Crystal	Theory	Interface energy [J/m²]
interface between TiAl2 and H-terminated diamond(111)	DFT-r2SCAN	0.82
HfNi2Ga on ZnSe(110)	DFT-r2SCAN	0.48
interface between Sb and InAs(001)	DFT-r2SCAN	0.65
interface between PdCoO2 and SiGe(110)	DFT-r2SCAN	-3.62